| Crystal | Symmetry | Case | Theory | Remark | Substitution energy [eV] |
|---|---|---|---|---|---|
| Hf2Zr2VN5 | R-3m | S substituting for N (next to 3 Hf and 3 Zr), 1 in 20 | DFT (r2SCAN) | doubtful: two programs disagree under PBEsol | 1.1 |